First-principles data

Within vdW-DF3-opt2, ZrSnTe₄ (space group Cmc2₁, no. 36) is found to have a magnetic moment of 0.00 μB/formula unit.
Sc₇Cu₂Se₂ (space group Imm2, no. 44) was studied in r²SCAN, where its magnetic moment equals 2.2 μB/formula unit.
yttrium disulfide (space group P2₁/c, no. 14) was studied in r²SCAN, where its magnetic moment equals 0.00 μB/formula unit.
Within HSE06, Mg₂GaTaO₆ (space group R3, no. 146) is found to have a magnetic moment of 0.00 μB/formula unit.
Fe₂PtPdNi₄ (space group Pmmm, no. 47) was studied in PBE (remark: another spin order may be lower), where its magnetic moment equals 9.36 μB/formula unit.
Within r2SCAN+U+rVV10, MnGeI₄ (space group C2/m, no. 12) is found to have a magnetic moment of 0.00 μB/formula unit.
Within PBE+U, Sr2Ni2GeO7 (space group P21) is found to have a magnetic moment of 0.00 μB/formula unit.
Hf₂Ni₂Si₃ (space group Cmcm, no. 63) was studied in r²SCAN, where its magnetic moment equals 0.00 μB/formula unit.
TaNi14Sn (space group P4/mmm) was studied in r²SCAN, where its magnetic moment equals 0.00 μB/formula unit.
VPtS4 (space group P2/m) was studied in rSCAN (remark: another spin order may be lower), where its magnetic moment equals 1.13 μB/formula unit.
Sr₂NiIrO₆ (space group I4/m, no. 87) was studied in r²SCAN, where its magnetic moment equals 0.00 μB/formula unit.
Within r2SCAN+rVV10, phosphorus pentoxide (space group Fdd2, no. 43) is found to have a magnetic moment of 0.00 μB/formula unit.
Ru₂CoNi (space group R3̄m, no. 166) was studied in r²SCAN (remark: doubtful; another spin order may be lower), where its magnetic moment equals 1.41 μB/formula unit.
CoRu₅Ir₆ (space group Immm, no. 71) was studied in r²SCAN, where its magnetic moment equals 0.00 μB/formula unit.
Rb₂GdScO₄ (space group P2/c, no. 13) was studied in HSE06 (remark: the magnetic order is undecided), where its magnetic moment equals 0.00 μB/formula unit.
TaNb₄Si₃ (space group I4/mcm, no. 140) was studied in r²SCAN, where its magnetic moment equals 0.00 μB/formula unit.
Within PBE, Rb₂Gd₃AsS₄ (space group R3m, no. 160) is found to have a magnetic moment of 0.00 μB/formula unit.
Ac₂MgSiN₄ (space group Pnma, no. 62) was studied in r2SCAN+rVV10, where its magnetic moment equals 0.00 μB/formula unit.
diiron silicide (space group P6₃/mmc, no. 194) was studied in LAK (remark: another spin order may be lower), where its magnetic moment equals 4.58 μB/formula unit.
Within r2SCAN+rVV10, SnSe7 (space group C2) is found to have a magnetic moment of 0.00 μB/formula unit.
Within rev-vdW-DF2, germanium dichloride (space group Fdd2, no. 43) is found to have a magnetic moment of 0.00 μB/formula unit.
Within AM05, PbFe₂TiO₆ (space group R3, no. 146) is found to have a magnetic moment of 0.00 μB/formula unit.
Within r²SCAN, Mg2NCl (space group R-3m) is found to have a magnetic moment of 0.00 μB/formula unit.
Within r²SCAN, cubic perovskite BaMoO3 (space group Pm-3m) is found to have a magnetic moment of 0.00 μB/formula unit.